When Co<sub>36</sub>O<sub>37</sub> (space group No. 8) is calculated with r2SCAN+U, the unit cell volume is 1752 Å³, the number of atoms in the cell is 146 and the volume per atom is 12.00 Å³.
When SnGe<sub>3</sub>O<sub>4</sub> (space group No. 65) is calculated with MACE-MPA-0 (machine-learned potential), the volume of the conventional unit cell (16 atoms) is 232.6 Å³.
We ran r2SCAN+rVV10 on Tl2ZrI5Cl (space group I4mm) and found that its cell volume V (18 atoms) is 688.5 Å³ and its volume per atom is 38.25 Å³.
We ran r²SCAN on YbRhSn (space group P-62m) and found that its unit cell volume (9 atoms) is 187.0 Å³.
We ran r²SCAN on Ti<sub>5</sub>C<sub>3</sub>N (space group No. 160) and found that its unit cell volume (hexagonal axes) is 297.5 Å³ and its number of formula units Z is 3.
When In<sub>3</sub>AsS<sub>2</sub> (space group No. 71) is calculated with r²SCAN, the conventional cell volume (Z = 2) is 269.4 Å³.
We ran GGA-PBEsol on V2C (space group Fd-3m) and found that its conventional cell volume (Z = 16) is 515.9 Å³ and its volume per atom is 10.75 Å³.
We ran MACE-MPA-0 (machine-learned potential) on BaCuBi (space group No. 109) and found that its volume of the conventional unit cell is 378.2 Å³ and its number of atoms in the cell is 12.